* H3SI (space group R3m): rVV10 cell volume V (hexagonal axes) 268.6 Å³, number of atoms in the cell 15
* molybdenum phosphide (space group P-6m2): DFT-PBEsol cell volume V 28.21 Å³, number of atoms in the cell 2
* NdOF (space group P4/nmm): DFT-PBEsol cell volume V (Z = 2) 76.38 Å³
* LaYAl2O6 (space group I-42m): PET-OMAD-S (machine-learned potential) cell volume V 210.7 Å³, number of formula units Z 2, volume per atom 10.54 Å³
* HgBe4I10 (space group P1): DFT (r2SCAN) cell volume V (15 atoms) 783.6 Å³
* Fe6Al2PN (space group C2/m): DFT-PBEsol cell volume V (20 atoms) 222.9 Å³
* CsAgAlF6 (space group C2): SevenNet-l3i5 (machine-learned potential) (remark: doubtful) cell volume V (18 atoms) 348.8 Å³
* LuAu2AgGa2 (space group P-3m1): AM05 cell volume V (Z = 1) 107.3 Å³
* K3Ag3Bi2 (space group P-6m2): DFT (r2SCAN) cell volume V (Z = 1) 253.4 Å³
* YPd4Si2 (space group P42/mnm): DFT (r2SCAN) cell volume V 227.4 Å³, number of atoms in the cell 14
* NbAl2C3 (space group R-3m): r2SCAN+rVV10 cell volume V (hexagonal axes, Z = 6) 424.1 Å³
* Ti3NbB4 (space group Amm2): DFT (r2SCAN) cell volume V (Z = 2) 172.6 Å³
* W3Ta4Mo5 (space group Imm2): EAM (force field) cell volume V 393.4 Å³, number of formula units Z 2, volume per atom 16.39 Å³
* HfTaNb2C4 (space group Cmmm): DFT-PBE cell volume V 184.5 Å³, number of formula units Z 2
* CaMnSi (space group P4/nmm): DFT (r2SCAN) cell volume V (Z = 2) 124.4 Å³, volume per atom 20.73 Å³
* RuBiO3 (space group Pm-3m): DFT-PBEsol cell volume V 60.32 Å³, number of atoms in the cell 5
* HfNb4O8 (space group P63/mmc): hybrid DFT (HSE06) cell volume V 312.3 Å³, number of formula units Z 2, volume per atom 12.01 Å³
* Ti4Co5Cu (space group P4/mmm): DFT (r2SCAN) cell volume V 123.9 Å³, number of atoms in the cell 10, volume per atom 12.39 Å³
* VScO3 (space group P63/mmc): MACE-MPA-0 (machine-learned potential) cell volume V 120.1 Å³, number of formula units Z 2
* antifluorite diiridium phosphide: DFT-PBE cell volume V (Z = 4) 174.2 Å³, volume per atom 14.52 Å³
* InAl2NP2 (space group P3m1): MACE-MPA-0+D3(BJ) (machine-learned potential) cell volume V (6 atoms) 109.6 Å³
* Hf3Te2Se (space group C2/m): r2SCAN+D3(BJ) cell volume V 560.7 Å³, number of formula units Z 4
* BeMnGeTe4 (space group I-4): r2SCAN+rVV10 cell volume V 411.2 Å³, number of formula units Z 2, volume per atom 29.37 Å³
* niobium tin carbide (space group Cmcm): PET-OMat-S (machine-learned potential) cell volume V (Z = 4) 257.3 Å³